First-principles data

With r2SCAN+rVV10 with HSE06 band edges, we obtain for an As dopant on a Se site (AsSe) in α-bismuth selenide (site 6c at 0 0 0.21, in the growth that favours it most) (remark: further charges may be stable) an energy of formation for net charge +1 with the electron chemical potential at the VBM of 0.89 eV and an energy of formation for net charge -1 with the electron chemical potential at the VBM of 0.97 eV. Calculations on a missing H atom (VH) in Na<sub>2</sub>CaP<sub>2</sub>S<sub>6</sub>·8H<sub>2</sub>O in C2/c (site 8f at 0.14 0.5 0.8, in equilibrium with the phases into which the crystal would decompose) with r2SCAN+rVV10 with HSE06 band edges yield an energy of formation for net charge +1 with the electron chemical potential at the VBM of 0.78 eV, an energy of formation for net charge 0 with the electron chemical potential at the VBM of 2.60 eV and an energy of formation for net charge -1 with the electron chemical potential at the VBM of 3.78 eV. With r2SCAN+rVV10 with HSE06 band edges, we obtain for Ni on Rh's site in RhSF in P3m1 (in the growth that favours it most) (remark: further charges may be stable) an energy of formation for net charge +1 with the electron chemical potential at the VBM of 1.17 eV, an energy of formation for net charge 0 with the electron chemical potential at the VBM of 1.94 eV and an energy of formation for net charge -1 with the electron chemical potential at the VBM of 3.17 eV. Calculations on Sn on As's site in In3AsSe6 in P-1 (in the growth that favours it most) with r2SCAN+rVV10 with HSE06 band edges yield an energy of formation for net charge +1 with the electron chemical potential at the VBM of -0.25 eV, an energy of formation for net charge 0 with the electron chemical potential at the VBM of 0.52 eV and an energy of formation for net charge -1 with the electron chemical potential at the VBM of 1.30 eV. Calculations on F on S's site in orthorhombic GeS2 in Fdd2 (site 16b at 0.09 0.27 0.41, in the growth that favours it most) with r2SCAN+rVV10 with HSE06 band edges yield an energy of formation for net charge +1 with the electron chemical potential at the VBM of -0.62 eV, an energy of formation for net charge 0 with the electron chemical potential at the VBM of 1.17 eV and an energy of formation for net charge -1 with the electron chemical potential at the VBM of 3.38 eV. Calculations on a missing Cs atom (VCs) in CsTeSe<sub>3</sub> in P2<sub>1</sub>/c (in the growth that favours it most) with r2SCAN+rVV10 with HSE06 band edges yield an energy of formation for net charge 0 with the electron chemical potential at the VBM of 0.68 eV and an energy of formation for net charge -1 with the electron chemical potential at the VBM of 0.71 eV. With r2SCAN with HSE06 band edges, we obtain for a F dopant on a S site (FS) in InCuSiS<sub>4</sub> in I-4 (in the growth that favours it most) an energy of formation for net charge +1 with the electron chemical potential at the VBM of -0.17 eV, an energy of formation for net charge 0 with the electron chemical potential at the VBM of 1.51 eV, an energy of formation for net charge -1 with the electron chemical potential at the VBM of 3.49 eV, an energy of formation for net charge -2 with the electron chemical potential at the VBM of 6.72 eV and an energy of formation for net charge -3 with the electron chemical potential at the VBM of 9.48 eV. Calculations on a F dopant on an O site (FO) in Cu<sub>2</sub>SrO<sub>2</sub> in I4<sub>1</sub>/amd (in the growth that favours it most) with r2SCAN with HSE06 band edges yield an energy of formation for net charge +1 with the electron chemical potential at the VBM of 1.11 eV, an energy of formation for net charge 0 with the electron chemical potential at the VBM of 3.03 eV and an energy of formation for net charge -1 with the electron chemical potential at the VBM of 5.13 eV. Calculations on a missing Li atom (VLi) in TaLi<sub>5</sub>O<sub>5</sub> in C2/m (site 2a at 0 0 0, in the growth that favours it most) with r2SCAN with HSE06 band edges yield an energy of formation for net charge +2 with the electron chemical potential at the VBM of 1.04 eV, an energy of formation for net charge 0 with the electron chemical potential at the VBM of 1.65 eV and an energy of formation for net charge -1 with the electron chemical potential at the VBM of 3.09 eV. With r2SCAN with HSE06 band edges, we obtain for interstitial As in alpha-BaZn2As2 in Pnma (in the growth that favours it most) an energy of formation for net charge +1 with the electron chemical potential at the VBM of 2.19 eV, an energy of formation for net charge 0 with the electron chemical potential at the VBM of 2.67 eV and an energy of formation for net charge -1 with the electron chemical potential at the VBM of 2.74 eV. Calculations on a Re dopant on a W site (ReW) in 3R-tungsten diselenide in R3m (in the growth that favours it most) with r2SCAN+rVV10 with HSE06 band edges yield an energy of formation for net charge +1 with the electron chemical potential at the VBM of -0.03 eV and an energy of formation for net charge 0 with the electron chemical potential at the VBM of 1.03 eV. Calculations on interstitial Se (Se<sub>i</sub>) in Zn<sub>3</sub>MgSe<sub>4</sub> in I-42m (in the growth that favours it most) with r2SCAN with HSE06 band edges yield an energy of formation for net charge +2 with the electron chemical potential at the VBM of 1.29 eV, an energy of formation for net charge +1 with the electron chemical potential at the VBM of 1.49 eV, an energy of formation for net charge 0 with the electron chemical potential at the VBM of 1.88 eV, an energy of formation for net charge -1 with the electron chemical potential at the VBM of 5.02 eV and an energy of formation for net charge -2 with the electron chemical potential at the VBM of 7.68 eV.